DFT results

Crystal; Space group; Theory; Result
Y7FeBr12; P-1; r2SCAN+rVV10 shifted to the HSE06 gap; "calculated offset of the absorption onset above the band gap 0.08 eV; lowest photon energy with direct absorption coefficient α_dir ≥ 10 μm⁻¹ 2.22 eV; linear absorption coefficient (direct transitions, 589 nm) 7.2 per μm; maximum theoretical PV efficiency for a 0.5-micrometer-thick absorber (direct absorption only) 10.3 %"
NiMn3; Pm-3n, #223; TM; calculated band gap 0.00 eV
FeAl (iron monoaluminide); P4/mmm, #123; r2SCAN; magnetization M 0.00 μB/atom
AuGeP; C2, #5; r2SCAN; "m_e* (DOS) 0.51 m0; effective conduction band density of states (300 K) 9.1e+18 per cm³; ΔE to next CB 1.25 eV; hole effective mass 0.25 m0; hole DOS effective mass 1.1 m0; effective density of states at the valence band edge at 300 K 2.8e+19 per cm³"